Simulation summary

According to DD-RSH-CAM, chalcopyrite beryllium silicon nitride in I-42d has a calculated lowest direct band-to-band transition energy minus band gap in DD-RSH-CAM of 0.00 eV.
At the DD-RSH-CAM with spin-orbit coupling level, the indium aluminum antimonide InAlSb2 in P-4m2 shows a calculated lowest direct band-to-band transition energy minus band gap in DD-RSH-CAM of 0.00 eV.
According to DD-RSH-CAM with spin-orbit coupling, the zinc beryllium telluride ZnBe2Te3 in Cc has a calculated lowest direct band-to-band transition energy minus band gap in DD-RSH-CAM of 0.61 eV.
At the DD-RSH-CAM with spin-orbit coupling level, the gold indium telluride AuInTe2 in C2/c shows a calculated lowest direct band-to-band transition energy minus band gap in DD-RSH-CAM of 0.00 eV.